DFT results

Within PBEsol, C40 TaGe2 is found to have a volume of the conventional unit cell of 142.3 Å³ and a number of atoms in the cell of 9.